At the r²SCAN level, CuLa$_{2}$Pd$_{4}$Si$_{3}$ [P-4m2] shows an average Bader volume of La of 20.8 Å^3, an average Bader volume of Pd of 20.2 Å^3, an average Bader volume of Cu of 13.7 Å^3 and an average Bader volume of Si of 15.8 Å^3.